Simulation summary

tetragonal SrIrGa<sub>5</sub> (space group P4/mmm) was studied in r²SCAN, where its g(E<sub>F</sub>) equals 0.28 per eV per atom.

Within r2SCAN+rVV10, orthorhombic Sr<sub>2</sub>NiRhGe<sub>2</sub> (space group Ibam) is found to have a g(E<sub>F</sub>) of 0.47 per eV per atom.

Within r2SCAN+rVV10, BaPtBi2 (space group Cmmm) is found to have a g(E<sub>F</sub>) of 0.14 per eV per atom.

orthorhombic Sc<sub>2</sub>PdGa (space group Pmma) was studied in r²SCAN, where its g(E<sub>F</sub>) equals 0.51 per eV per atom.

Within r2SCAN+rVV10, K3AuI (space group P21/m) is found to have a g(E<sub>F</sub>) of 0.24 per eV per atom.

Within r²SCAN, ZrNbHgC (space group P-3m1) is found to have a g(E<sub>F</sub>) of 0.36 per eV per atom.

orthorhombic Ba<sub>2</sub>In<sub>5</sub>Sn<sub>3</sub> (space group Ibam) was studied in r²SCAN, where its g(E<sub>F</sub>) equals 0.35 per eV per atom.

tetragonal VRh<sub>6</sub>Sb (space group P4/mmm) was studied in r²SCAN, where its g(E<sub>F</sub>) equals 0.55 per eV per atom.